| crystal | symmetry | theory | net magnetic moment μ [μB/atom] |
|---|---|---|---|
| Rb2VCl4 | I4/mmm | r2SCAN+U+rVV10 | 0.00 |